DFT results

r2SCAN run on AuMnO2 in C2/m (remark: not the ground state) finished: mean distance d_avg of the 2 nearest atoms from the Au site = 2.057 Å
r2SCAN run on InAuS in R-3m (remark: doubtful) finished: mean distance d_avg of the 2 nearest atoms from the Au site = 2.321 Å